At the r2SCAN meta-GGA level, VMo5Rh6 (Immm) shows a first-neighbor distance r(Mo–Rh) of 2.70 Å, a first-neighbor distance r(V–Rh) of 2.71 Å and a smallest molybdenum–molybdenum separation d$_{min}$ of 2.72 Å.

According to r2SCAN+rVV10, Fr$_{2}$AuSbCl$_{6}$ (Fm$\bar{3}$m) has a first-neighbor distance r(Sb–Cl) of 2.65 Å, a first-neighbor distance r(Au–Cl) of 2.67 Å and a first-neighbor distance r(Fr–Cl) of 3.76 Å.

At the r2SCAN meta-GGA level, TiVSi (I4/mmm) shows a smallest vanadium–vanadium separation d$_{min}$ of 2.50 Å, a first-neighbor distance r(V–Si) of 2.55 Å and a first-neighbor distance r(Ti–Si) of 2.57 Å.

At the r2SCAN+rVV10 level, Rb$_{3}$Nb$_{2}$S$_{11}$ (P2$_{1}$/c) shows a smallest sulfur–sulfur separation d$_{min}$ of 2.08 Å, a first-neighbor distance r(Nb–S) of 2.22 Å and a first-neighbor distance r(Rb–S) of 3.24 Å.